Calculated properties

Crystal, Space group, System, Theory, Calculated E_gap [eV]
Zn₄SSeTe₂, I4̄2m, -, HSE12+SOC, 1.99
KAg₂SbS₃, P1̄, -, hybrid DFT (HSE06), 2.71
AgBC₄N₄, P4̄3m, "+2.25% [111] uniaxial strain, lateral dimensions fixed", DFT (PBEsol), 4.20
ordered Sc₀.₇₅Al₀.₂₅N, R3̄m, "ε_biax = +2% in the (0001) plane, all other strains zero", hybrid DFT (HSE06), 1.25